DFT results

compound, symmetry, system, observed, functional, remark, static relative permittivity
manganese(II) bromide, No. 166, -, -, r2SCAN+U+rVV10 and HSE06, -, 7
CdBe2Se3, No. 43, -, -, r2SCAN, -, 9
KInCl3, No. 146, +1% biaxial (0001) strain at constant perpendicular cell length, -, PBEsol, -, 10
LaSeO, No. 139, -, -, PBEsol, doubtful, 14
ordered Cd0.5Zn0.5S, No. 31, -, -, PBEsol, -, 10
rocksaline MgMoN2, -, "uniaxially strained by +2% along [0001], zero transverse strain", -, AM05, -, 16
Bi12ZrO20 sillenite, -, -, -, r2SCANh, -, 59
Bi6MoO12, No. 148, -, -, r2SCAN, -, 77
K2Li2ZrSe4, No. 12, -, -, PBEsol, doubtful, 32
Rb2Mg2PBi, P4mm, -, -, PBEsol, doubtful, 14
K2HgSnTe4, No. 121, -, -, HSEsol, -, 12
LiI, Fm-3m, -, static permittivity = 16.85, r2SCANh, -, 19
Ta2RuPtSn2, No. 122, -, -, r2SCAN, -, 28
HgCd2Se2S, No. 36, -, -, r2SCAN and r2SCAN+rVV10, -, 12
Rb3TeF, No. 221, -, -, r2SCAN+D3(BJ)-ATM, -, 8
ScF3, Pm-3m, -, -, revPBE, -, 9
rubidium hydrosulfide, No. 11, -1.5% equibiaxial strain in (010), -, r2SCAN, -, 6
BaCo2F6, No. 162, -, -, r2SCAN+U and HSE06, -, 7
cobalt phosphoselenide, No. 198, -, -, r2SCAN, -, 23
Mg2Cd3ZnO6, No. 5, -, -, r2SCAN+D3(BJ), -, 8
Cu2ZnSiTe2Se2, C2, -, -, r2SCAN, -, 12
CdSbS2Br, No. 12, -, -, r2SCAN, -, 34
Na3LiP2O7, No. 20, -, -, r2SCAN, -, 7
CdZnGeSe4, I-4, "+2.4% uniaxial strain along [100], other dimensions held", -, r2SCAN, doubtful, 10